First-principles data

PBEsol predicts that LaCsSe2 (R-3m) has a density of 5.111 g/cm^3, an average nearest-neighbor distance of 3.154 Å, an a of 4.429 Å, a c-axis lattice parameter of 24.66 Å and a mean distance between the lanthanum site and the 6 closest atoms of 3.007 Å.
SevenNet-0 (machine-learned potential) gives NbRu2Ni (P4/mmm) (-1.2% (100) biaxial strain) a volume of 14 Å³/atom.
r2SCAN+rVV10 with HSE06 band edges predicts that tetragonal HfO2(001) on LiOH(001) has a valence band lineup (HfO2 measured from LiOH) of 0.62 eV and a conduction band lineup (HfO2 measured from LiOH) of 0.74 eV.
r2SCAN+rVV10 predicts that P63/mmc Lu(10-10) on Pnma MoO3(100) (remark: this method failed a lab check: work of separation) has an ideal work of separation of 6.19 J m⁻².
r2SCAN gives Fe3Co (Immm) a Js of 2.51 T and a spin polarization of the density of states at the Fermi level of -24 %. When Fe3Co (phase not stated) is measured, the saturation magnetisation is 2.504 T (298 K).
r2SCAN with HSE06 band edges gives a silicon-on-copper antisite (Si_Cu) in La3CuSiS7 (P63) (remark: further charges may be stable) a zero-phonon line (ZPL) for hole capture at q = +1 of 1.60 eV, a lattice relaxation energy for hole capture by the +1 charge state of 0.41 eV, an average phonon energy ⟨ħω⟩ for hole trapping at a defect of charge +1 of 37 meV, a lower limit on the Huang–Rhys factor for hole capture by a center of charge +1 of 11.2, a classical barrier ΔEb for non-radiative hole capture in the +1 charge state of 0.86 eV and a peak photon energy emitted if hole capture by the +1 charge state is radiative of 1.19 eV.
r2SCAN+rVV10 gives C2H6N2O2 (P21/c) an E_f of -0.4 eV atom⁻¹.
r2SCAN+rVV10 predicts that C24H14 (P21/c) has an effective mass mn* for electrons 18° away from [10−1] of 1.6 m_0, an effective mass mn* for electrons 16° away from [101] of 3.5 m_0 and a conduction-band effective mass along b of 9.5 m_0.
r2SCAN predicts that Ca2Ag3AsO6 (C2/m) has a mean Ag Bader volume of 21.7 Å³, a mean Ca Bader volume of 11.7 Å³, a mean As Bader volume of 6.2 Å³ and a mean O Bader volume of 13.1 Å³.
r2SCAN+rVV10 predicts that Rb2WS4 (Pnma) has a nearest-neighbour W–S distance of 2.18 Å and a nearest-neighbour Rb–S distance of 3.26 Å.
r2SCAN+rVV10 predicts that MgCdSe2 (Cm) has a band-gap shift per unit pressure of 60.8 meV/GPa, a theoretical dE_g/d ln V of -3.17 eV, a theoretical aV (lowest direct gap) of -3.17 eV and a bulk modulus under hydrostatic loading of 52.2 GPa.
r2SCAN + spin-orbit coupling predicts that n-type conduction in Al(OH)2Br·2H2O (C2/c) has a maximum PF/τ at room temperature of 2.8 ×10¹⁰ W/(m K² s), a maximum PF/τ at 600 K of 7.6 ×10¹⁰ W/(m K² s) and a maximum PF/τ at 900 K of 14 ×10¹⁰ W/(m K² s).